Simulation summary

Na$_{2}$UTeO$_{7}$ in Ama2; r2SCAN meta-GGA; strongest infrared line: 665 cm-1; strongest infrared line's intensity: 1079 km/mol; total infrared intensity: 8229 km/mol; highest polar longitudinal frequency: 852 cm-1
ordered CdGe$_{0.5}$Si$_{0.5}$P$_{2}$ in I$\bar{4}$, (110)-oriented surface, outermost layer P, subsurface CdGe, from the bulk band edges; HSE06 hybrid DFT; surface electron affinity: 3.61 eV